DFT results

According to MACE-MPA-0 (machine-learned potential), Zr2TaSn (Cmcm) has a unit cell volume (16 atoms) of 334.4 Å³ and a volume per atom of 20.90 Å³.